Calculated properties

VAlO3 (P-1); r2SCAN+U; lattice vibrational entropy at 50 K: 1.0 J/(mol K); lattice vibrational entropy at 100 K: 8.0 J/(mol K); lattice vibrational entropy at 200 K: 35.5 J/(mol K); lattice vibrational entropy at 298 K: 65.0 J/(mol K); lattice vibrational entropy at 600 K: 136.5 J/(mol K); lattice vibrational entropy at 1000 K: 196.0 J/(mol K)
GdPS (Pnma); r²SCAN; lattice vibrational entropy at 50 K: 7.5 J/(mol K); lattice vibrational entropy at 100 K: 26.4 J/(mol K); lattice vibrational entropy at 200 K: 61.5 J/(mol K); lattice vibrational entropy at 298 K: 87.3 J/(mol K); lattice vibrational entropy at 600 K: 137.1 J/(mol K); lattice vibrational entropy at 1000 K: 174.6 J/(mol K)
olivine-type Mn2SiS4; r²SCAN; lattice vibrational entropy at 50 K: 16.1 J/(mol K); lattice vibrational entropy at 100 K: 57.4 J/(mol K); lattice vibrational entropy at 200 K: 135.1 J/(mol K); lattice vibrational entropy at 298 K: 193.2 J/(mol K); lattice vibrational entropy at 600 K: 306.6 J/(mol K); lattice vibrational entropy at 1000 K: 394.1 J/(mol K)
Zr6Co7Al16 (Fm-3m); r²SCAN; lattice vibrational entropy at 50 K: 29 J/(mol K); lattice vibrational entropy at 100 K: 160 J/(mol K); lattice vibrational entropy at 200 K: 464 J/(mol K); lattice vibrational entropy at 298 K: 705 J/(mol K); lattice vibrational entropy at 600 K: 1174 J/(mol K); lattice vibrational entropy at 1000 K: 1537 J/(mol K)
PtK3H5 (P4/mbm); r²SCAN; lattice vibrational entropy at 50 K: 37.8 J/(mol K); lattice vibrational entropy at 100 K: 90.9 J/(mol K); lattice vibrational entropy at 200 K: 163.8 J/(mol K); lattice vibrational entropy at 298 K: 216.9 J/(mol K); lattice vibrational entropy at 600 K: 330.3 J/(mol K); lattice vibrational entropy at 1000 K: 429.3 J/(mol K)
Ca5BaTe6 (C2/m); r2SCAN+rVV10; lattice vibrational entropy at 50 K: 77 J/(mol K); lattice vibrational entropy at 100 K: 208 J/(mol K); lattice vibrational entropy at 200 K: 389 J/(mol K); lattice vibrational entropy at 298 K: 503 J/(mol K); lattice vibrational entropy at 600 K: 709 J/(mol K); lattice vibrational entropy at 1000 K: 862 J/(mol K)
Al2CuAgO4 (P-6m2); r²SCAN; lattice vibrational entropy at 50 K: 8.8 J/(mol K); lattice vibrational entropy at 100 K: 32.0 J/(mol K); lattice vibrational entropy at 200 K: 84.8 J/(mol K); lattice vibrational entropy at 298 K: 135.2 J/(mol K); lattice vibrational entropy at 600 K: 250.4 J/(mol K); lattice vibrational entropy at 1000 K: 346.4 J/(mol K)
CdI2 (R-3m); r2SCAN+rVV10; lattice vibrational entropy at 50 K: 37.8 J/(mol K); lattice vibrational entropy at 100 K: 78.6 J/(mol K); lattice vibrational entropy at 200 K: 126.9 J/(mol K); lattice vibrational entropy at 298 K: 156.3 J/(mol K); lattice vibrational entropy at 600 K: 208.2 J/(mol K); lattice vibrational entropy at 1000 K: 246.3 J/(mol K) [measured: CdI2 (hexagonal): standard entropy 161.1 J/(mol K) (298 K)]
SrFe2(SeO3)4 (P2/m); r2SCAN+U; lattice vibrational entropy at 50 K: 34 J/(mol K); lattice vibrational entropy at 100 K: 116 J/(mol K); lattice vibrational entropy at 200 K: 279 J/(mol K); lattice vibrational entropy at 298 K: 410 J/(mol K); lattice vibrational entropy at 600 K: 694 J/(mol K); lattice vibrational entropy at 1000 K: 923 J/(mol K)
PdCr2O6 (Pnnm); r2SCAN+U; lattice vibrational entropy at 50 K: 3.6 J/(mol K); lattice vibrational entropy at 100 K: 19.8 J/(mol K); lattice vibrational entropy at 200 K: 72.9 J/(mol K); lattice vibrational entropy at 298 K: 126.9 J/(mol K); lattice vibrational entropy at 600 K: 256.5 J/(mol K); lattice vibrational entropy at 1000 K: 364.5 J/(mol K)
RbInSe2O8 (R-3); r²SCAN; lattice vibrational entropy at 50 K: 40 J/(mol K); lattice vibrational entropy at 100 K: 103 J/(mol K); lattice vibrational entropy at 200 K: 209 J/(mol K); lattice vibrational entropy at 298 K: 290 J/(mol K); lattice vibrational entropy at 600 K: 464 J/(mol K); lattice vibrational entropy at 1000 K: 608 J/(mol K)
I-Cu2WS4 (I-42m); r2SCAN+rVV10; lattice vibrational entropy at 50 K: 26.6 J/(mol K); lattice vibrational entropy at 100 K: 71.4 J/(mol K); lattice vibrational entropy at 200 K: 150.5 J/(mol K); lattice vibrational entropy at 298 K: 209.3 J/(mol K); lattice vibrational entropy at 600 K: 323.4 J/(mol K); lattice vibrational entropy at 1000 K: 410.9 J/(mol K)
calcium cyanamide (CaCN2) (R-3m); r²SCAN; lattice vibrational entropy at 50 K: 3.6 J/(mol K); lattice vibrational entropy at 100 K: 16.0 J/(mol K); lattice vibrational entropy at 200 K: 46.0 J/(mol K); lattice vibrational entropy at 298 K: 70.8 J/(mol K); lattice vibrational entropy at 600 K: 123.6 J/(mol K); lattice vibrational entropy at 1000 K: 168.4 J/(mol K) [measured: standard entropy 81.6 J/(mol K) (F5_1, 298 K)]
silver tetrachloroaurate (AgAuCl4) (C2/c); r2SCAN+rVV10; lattice vibrational entropy at 50 K: 52.8 J/(mol K); lattice vibrational entropy at 100 K: 108.6 J/(mol K); lattice vibrational entropy at 200 K: 189.6 J/(mol K); lattice vibrational entropy at 298 K: 244.2 J/(mol K); lattice vibrational entropy at 600 K: 345.0 J/(mol K); lattice vibrational entropy at 1000 K: 420.6 J/(mol K)
ScNiSr3O6 (C2/c); r2SCAN+U; lattice vibrational entropy at 50 K: 12 J/(mol K); lattice vibrational entropy at 100 K: 55 J/(mol K); lattice vibrational entropy at 200 K: 153 J/(mol K); lattice vibrational entropy at 298 K: 235 J/(mol K); lattice vibrational entropy at 600 K: 408 J/(mol K); lattice vibrational entropy at 1000 K: 543 J/(mol K)
Ca3Zn3Te2O12 (Ia-3d); r²SCAN; lattice vibrational entropy at 50 K: 20 J/(mol K); lattice vibrational entropy at 100 K: 86 J/(mol K); lattice vibrational entropy at 200 K: 244 J/(mol K); lattice vibrational entropy at 298 K: 380 J/(mol K); lattice vibrational entropy at 600 K: 680 J/(mol K); lattice vibrational entropy at 1000 K: 922 J/(mol K)
ZnTmCsTe3 (Cmcm); r2SCAN+rVV10; lattice vibrational entropy at 50 K: 58.8 J/(mol K); lattice vibrational entropy at 100 K: 132.6 J/(mol K); lattice vibrational entropy at 200 K: 226.8 J/(mol K); lattice vibrational entropy at 298 K: 284.4 J/(mol K); lattice vibrational entropy at 600 K: 387.6 J/(mol K); lattice vibrational entropy at 1000 K: 463.8 J/(mol K)
NiTaS5 (Cmcm); r2SCAN+rVV10; lattice vibrational entropy at 50 K: 12.6 J/(mol K); lattice vibrational entropy at 100 K: 45.5 J/(mol K); lattice vibrational entropy at 200 K: 119.7 J/(mol K); lattice vibrational entropy at 298 K: 177.8 J/(mol K); lattice vibrational entropy at 600 K: 291.9 J/(mol K); lattice vibrational entropy at 1000 K: 379.4 J/(mol K)
Ti2FePtSb2 (I-42d); r²SCAN; lattice vibrational entropy at 50 K: 13.8 J/(mol K); lattice vibrational entropy at 100 K: 52.8 J/(mol K); lattice vibrational entropy at 200 K: 127.2 J/(mol K); lattice vibrational entropy at 298 K: 180.0 J/(mol K); lattice vibrational entropy at 600 K: 280.2 J/(mol K); lattice vibrational entropy at 1000 K: 355.8 J/(mol K)
MgNiCoF6 (P-31c); r2SCAN+U; lattice vibrational entropy at 50 K: 8.1 J/(mol K); lattice vibrational entropy at 100 K: 38.7 J/(mol K); lattice vibrational entropy at 200 K: 118.8 J/(mol K); lattice vibrational entropy at 298 K: 187.2 J/(mol K); lattice vibrational entropy at 600 K: 328.5 J/(mol K); lattice vibrational entropy at 1000 K: 440.1 J/(mol K)
BaSe2 (C2/c); r2SCAN+rVV10; lattice vibrational entropy at 50 K: 25.5 J/(mol K); lattice vibrational entropy at 100 K: 60.6 J/(mol K); lattice vibrational entropy at 200 K: 106.5 J/(mol K); lattice vibrational entropy at 298 K: 135.3 J/(mol K); lattice vibrational entropy at 600 K: 186.9 J/(mol K); lattice vibrational entropy at 1000 K: 225.0 J/(mol K)
Y2MnS4 (Fd-3m); r²SCAN; lattice vibrational entropy at 50 K: 18.9 J/(mol K); lattice vibrational entropy at 100 K: 64.4 J/(mol K); lattice vibrational entropy at 200 K: 150.5 J/(mol K); lattice vibrational entropy at 298 K: 212.1 J/(mol K); lattice vibrational entropy at 600 K: 328.3 J/(mol K); lattice vibrational entropy at 1000 K: 416.5 J/(mol K)
gadolinium scandate (GdScO3) (Pnma); r²SCAN; lattice vibrational entropy at 50 K: 7.5 J/(mol K); lattice vibrational entropy at 100 K: 26.0 J/(mol K); lattice vibrational entropy at 200 K: 67.5 J/(mol K); lattice vibrational entropy at 298 K: 103.5 J/(mol K); lattice vibrational entropy at 600 K: 180.5 J/(mol K); lattice vibrational entropy at 1000 K: 241.5 J/(mol K)
AlCuTeS (Cc); r²SCAN; lattice vibrational entropy at 50 K: 16.0 J/(mol K); lattice vibrational entropy at 100 K: 45.2 J/(mol K); lattice vibrational entropy at 200 K: 93.6 J/(mol K); lattice vibrational entropy at 298 K: 128.0 J/(mol K); lattice vibrational entropy at 600 K: 194.4 J/(mol K); lattice vibrational entropy at 1000 K: 244.4 J/(mol K)
PtTe2F (C2/m); r2SCAN+rVV10; lattice vibrational entropy at 50 K: 20.4 J/(mol K); lattice vibrational entropy at 100 K: 56.8 J/(mol K); lattice vibrational entropy at 200 K: 112.4 J/(mol K); lattice vibrational entropy at 298 K: 149.2 J/(mol K); lattice vibrational entropy at 600 K: 217.2 J/(mol K); lattice vibrational entropy at 1000 K: 267.6 J/(mol K)
CuCsS (Cmcm); r2SCAN+rVV10; lattice vibrational entropy at 50 K: 29.4 J/(mol K); lattice vibrational entropy at 100 K: 61.8 J/(mol K); lattice vibrational entropy at 200 K: 103.8 J/(mol K); lattice vibrational entropy at 298 K: 131.4 J/(mol K); lattice vibrational entropy at 600 K: 181.8 J/(mol K); lattice vibrational entropy at 1000 K: 219.9 J/(mol K)
CdHg3S4 (I-42m); r2SCAN+rVV10; lattice vibrational entropy at 50 K: 91.2 J/(mol K); lattice vibrational entropy at 100 K: 164.0 J/(mol K); lattice vibrational entropy at 200 K: 271.2 J/(mol K); lattice vibrational entropy at 298 K: 343.2 J/(mol K); lattice vibrational entropy at 600 K: 477.6 J/(mol K); lattice vibrational entropy at 1000 K: 578.4 J/(mol K)
ZnCaBaSb2 (Cmc21); r2SCAN+rVV10; lattice vibrational entropy at 50 K: 33.5 J/(mol K); lattice vibrational entropy at 100 K: 89.0 J/(mol K); lattice vibrational entropy at 200 K: 164.5 J/(mol K); lattice vibrational entropy at 298 K: 212.0 J/(mol K); lattice vibrational entropy at 600 K: 298.0 J/(mol K); lattice vibrational entropy at 1000 K: 361.0 J/(mol K)
HfInCuS4 (Imma); r²SCAN; lattice vibrational entropy at 50 K: 28.0 J/(mol K); lattice vibrational entropy at 100 K: 77.7 J/(mol K); lattice vibrational entropy at 200 K: 163.8 J/(mol K); lattice vibrational entropy at 298 K: 225.4 J/(mol K); lattice vibrational entropy at 600 K: 341.6 J/(mol K); lattice vibrational entropy at 1000 K: 429.8 J/(mol K)
VAlLa3Se7 (P63); r2SCAN+rVV10; lattice vibrational entropy at 50 K: 58 J/(mol K); lattice vibrational entropy at 100 K: 168 J/(mol K); lattice vibrational entropy at 200 K: 335 J/(mol K); lattice vibrational entropy at 298 K: 445 J/(mol K); lattice vibrational entropy at 600 K: 648 J/(mol K); lattice vibrational entropy at 1000 K: 799 J/(mol K)
SnNiF4 (P-1); r2SCAN+U; lattice vibrational entropy at 50 K: 16.2 J/(mol K); lattice vibrational entropy at 100 K: 49.8 J/(mol K); lattice vibrational entropy at 200 K: 114.6 J/(mol K); lattice vibrational entropy at 298 K: 163.8 J/(mol K); lattice vibrational entropy at 600 K: 261.6 J/(mol K); lattice vibrational entropy at 1000 K: 336.0 J/(mol K)
Zn2EuAs2 (P-3m1); r²SCAN; lattice vibrational entropy at 50 K: 25.0 J/(mol K); lattice vibrational entropy at 100 K: 74.0 J/(mol K); lattice vibrational entropy at 200 K: 147.0 J/(mol K); lattice vibrational entropy at 298 K: 194.0 J/(mol K); lattice vibrational entropy at 600 K: 279.5 J/(mol K); lattice vibrational entropy at 1000 K: 342.5 J/(mol K)